Simulation summary

[hybrid DFT (HSE06)] zincblende GaAs [F-43m], boron incorporated on the gallium sublattice neighboring copper incorporated on the gallium sublattice (remark: another spin is within 0.1 eV): total magnetisation (charge state 0) = 0 μ_B
[PBEsol+SOC] La-Pd-Al compound LaPdAl5 [P4/mmm]: electronic density of states near the Fermi level (within about 0.2 eV) = 0.405 states/eV per atom
[an optimally tuned hybrid (PBE-based)] CrVO4-type InPO4 [Cmcm]: tuned SR EXX fraction = 33.9 %, Wannier spread Ω of the orbital used for tuning = 0.89 Å²
[DFT (r2SCAN)] Sr2Pt4AuSi3 [P-4m2]: optical absorption per unit volume of a small spherical particle in water between 400 and 700 nm = 24 μm²/μm³, optical absorption per unit volume of a small spherical particle in water between 700 and 1350 nm = 5.9 μm²/μm³